DFT results

## V6Mo5Mn (Immm, no. 71)
DFT (r2SCAN) results
ħω_p: 5.09 eV
vF,rms: 4.58 ×10⁵ m/s
figure of merit ρ0λ: 9.49 ×10⁻¹⁶ Ω m²
ωp,min: 3.84 eV
maximum plasma frequency: 6.11 eV
product of resistivity and electron mean free path along the most favourable axis: 7.14 ×10⁻¹⁶ Ω m²

## SrLa3Cu2O8 (Amm2, no. 38)
DFT (r2SCAN) results
ħω_p: 0.78 eV
vF,rms: 2.49 ×10⁵ m/s
figure of merit ρ0λ: 275 ×10⁻¹⁶ Ω m²
ωp,min: 0.27 eV
maximum plasma frequency: 0.99 eV
product of resistivity and electron mean free path along the most favourable axis: 190 ×10⁻¹⁶ Ω m²

## Y3CrC3 (Cmcm, no. 63)
DFT (r2SCAN) results
ħω_p: 2.01 eV
vF,rms: 2.80 ×10⁵ m/s
figure of merit ρ0λ: 36.4 ×10⁻¹⁶ Ω m²
ωp,min: 1.49 eV
maximum plasma frequency: 2.76 eV
product of resistivity and electron mean free path along the most favourable axis: 20.8 ×10⁻¹⁶ Ω m²

## TaMoC (C2/m)
DFT (r2SCAN) results
ħω_p: 4.53 eV
vF,rms: 5.21 ×10⁵ m/s
figure of merit ρ0λ: 13.8 ×10⁻¹⁶ Ω m²
ωp,min: 4.09 eV
maximum plasma frequency: 5.05 eV
product of resistivity and electron mean free path along the most favourable axis: 11.2 ×10⁻¹⁶ Ω m²

## Ca8PtAg2 (Cm, no. 8)
DFT (r2SCAN) results
ħω_p: 2.64 eV
vF,rms: 3.56 ×10⁵ m/s
figure of merit ρ0λ: 26.9 ×10⁻¹⁶ Ω m²
ωp,min: 2.20 eV
maximum plasma frequency: 2.90 eV
product of resistivity and electron mean free path along the most favourable axis: 24.2 ×10⁻¹⁶ Ω m²

## LaNiAl4Ge2 (R-3m, no. 166)
DFT (r2SCAN) results
ħω_p: 3.19 eV
vF,rms: 6.49 ×10⁵ m/s
figure of merit ρ0λ: 33.3 ×10⁻¹⁶ Ω m²
ωp,min: 2.37 eV
maximum plasma frequency: 3.52 eV
product of resistivity and electron mean free path along the most favourable axis: 27.0 ×10⁻¹⁶ Ω m²

## MnRu4Al5 (P4/mmm, no. 123)
DFT (r2SCAN) results
ħω_p: 4.85 eV
vF,rms: 4.48 ×10⁵ m/s
figure of merit ρ0λ: 10.9 ×10⁻¹⁶ Ω m²
ωp,min: 3.34 eV
maximum plasma frequency: 5.45 eV
product of resistivity and electron mean free path along the most favourable axis: 8.64 ×10⁻¹⁶ Ω m²

## Ag2PbMnBr8 (P2/m, no. 10)
r2SCAN+U+rVV10 results
ħω_p: 1.24 eV
vF,rms: 1.70 ×10⁵ m/s
figure of merit ρ0λ: 59.6 ×10⁻¹⁶ Ω m²
ωp,min: 0.56 eV
maximum plasma frequency: 1.51 eV
product of resistivity and electron mean free path along the most favourable axis: 40.4 ×10⁻¹⁶ Ω m²

## MnSiB (P21/m)
DFT (r2SCAN) results
ħω_p: 1.22 eV
vF,rms: 2.39 ×10⁵ m/s
figure of merit ρ0λ: 83.1 ×10⁻¹⁶ Ω m²
ωp,min: 0.82 eV
maximum plasma frequency: 1.54 eV
product of resistivity and electron mean free path along the most favourable axis: 53.9 ×10⁻¹⁶ Ω m²

## Rh4AlSi3 (R3, no. 146)
DFT (r2SCAN) results
ħω_p: 3.05 eV
vF,rms: 2.76 ×10⁵ m/s
figure of merit ρ0λ: 15.5 ×10⁻¹⁶ Ω m²
ωp,min: 3.00 eV
maximum plasma frequency: 3.14 eV
product of resistivity and electron mean free path along the most favourable axis: 14.6 ×10⁻¹⁶ Ω m²

## VCr2Mn (I4/mmm)
DFT (r2SCAN) results
ħω_p: 3.38 eV
vF,rms: 5.36 ×10⁵ m/s
figure of merit ρ0λ: 24.2 ×10⁻¹⁶ Ω m²
ωp,min: 2.89 eV
maximum plasma frequency: 3.60 eV
product of resistivity and electron mean free path along the most favourable axis: 21.5 ×10⁻¹⁶ Ω m²

## UCrB4 (Pbam, no. 55)
DFT (r2SCAN) results
ħω_p: 1.87 eV
vF,rms: 1.76 ×10⁵ m/s
figure of merit ρ0λ: 26.1 ×10⁻¹⁶ Ω m²
ωp,min: 1.82 eV
maximum plasma frequency: 1.95 eV
product of resistivity and electron mean free path along the most favourable axis: 25.2 ×10⁻¹⁶ Ω m²